DFT results

Cs12Ag5BiCuV5Te24 (space group P1) by r²SCAN+rVV10 => unit cell volume (Z = 1) 1865 Å³, volume per atom 38.86 Å³